Simulation summary

[r²SCAN] Ag4Al5 in P-1 (remark: metallic, and in good metals electrons carry most of the heat): ratio of bulk modulus to shear modulus = 3.16, longitudinal acoustic velocity = 4.71 km s⁻¹, sound velocity vT (shear mode) = 2.22 km s⁻¹, average sound velocity = 2.50 km s⁻¹, T_Debye = 293 K, glass limit of κ_lat = 0.79 W/mK
[r²SCAN] monoclinic HfNb2Sn in P21/m, no. 11: E_f = -0.21 eV per atom
[r²SCAN] triclinic PdSi3P2 in P1, no. 1: energy above hull (E_hull) = 7 meV atom⁻¹, energy of cohesion = 4.43 eV per atom, density ρ = 4.07 g/cc
[r2SCAN+rVV10] orthorhombic Sr5Sn2P6 in Pbam, no. 55 (remark: without LO-TO splitting): top zone-centre optical mode = 332 cm-1
[r2SCAN+rVV10] Ag2SbSiTe4 in Fmm2: E_f = 0.03 eV per atom
[r²SCAN] tetragonal LaPtGa6 in P4/mmm, no. 123: shear modulus = 35.3 GPa, Young's modulus = 94.2 GPa, Poisson's ratio ν = 0.33, density ρ = 8.21 g/cc, bulk modulus B = 93.8 GPa, Ranganathan–Ostoja-Starzewski anisotropy index = 0.10
[r²SCAN] antifluorite Mg2Ge, 300 K: median phonon MFP for thermal transport = 14 nm, median vg of heat-carrying phonons = 2.8 km s⁻¹, thermal-conductivity-weighted median phonon lifetime = 5.1 ps
[r2SCAN+rVV10] orthorhombic FrLaHgTe3 in Cmcm, no. 63: cell volume per atom = 39.8 Å³ per atom
[r²SCAN] cubic ScTaRuIr in F-43m, no. 216: magnetization = 0.11 T, electron spin polarisation at εF = 52 %
[r²SCAN] CaAg2F5 in Pbcn: EFG Vzz (Ag) = 6.46 ×10²¹ V/m², Ag-site field-gradient asymmetry parameter = 0.72, EFG Vzz (Ca) = 1.70 ×10²¹ V/m², Ca-site field-gradient asymmetry parameter = 0.51, size of the Ca NMR quadrupolar coupling CQ = 1.68 MHz, maximum calcium nuclear quadrupole resonance (NQR) frequency = 0.350 MHz
[GGA-PBEsol] orthorhombic ordered W0.25Mo0.75C in Pmm2, no. 25: E_f = -0.23 eV per atom
[r²SCAN] monoclinic HfO2, Ti-on-Hf substitution paired with a F-on-O substitution: transition level ε(+/0) measured from the VBM = 2.91 eV, transition level ε(0/-) measured from the VBM = 4.12 eV
[r2SCAN+U+rVV10 shifted to the HSE06 gap] monoclinic Fe2PuCl8 in C2/m, no. 12: calculated optical absorption onset relative to Eg = 0.03 eV, direct-transition absorption onset at α = 10 × 10⁴ cm⁻¹ = 0.66 eV, absorption coefficient at 589 nm from direct transitions = 0.97 per μm, theoretical maximum power conversion efficiency of a 0.5 μm thick solar cell from direct absorption = 14.5 %
[r2SCAN+rVV10] rhombohedral Ag3TaSe3S in R3m, no. 160: ratio of bulk modulus to shear modulus = 2.46, longitudinal acoustic velocity = 2.58 km s⁻¹, sound velocity vT (shear mode) = 1.33 km s⁻¹, average sound velocity = 1.48 km s⁻¹, T_Debye = 145 K, glass limit of κ_lat = 0.31 W/mK
[DD-RSH-CAM with spin-orbit coupling] CdI in R3m: offset of the lowest direct gap above the band gap calculated with DD-RSH-CAM = 0.00 eV
[r2SCAN+rVV10] Ba6As3O in Cmc21, at 300 K (remark: metallic, and in good metals electrons carry most of the heat; the lattice part leaves out scattering by electrons, so may be too high): κL,a = 0.81 W/mK, lattice contribution to the b-axis thermal conductivity = 0.73 W/mK, lattice thermal conductivity along [001] = 1.1 W/mK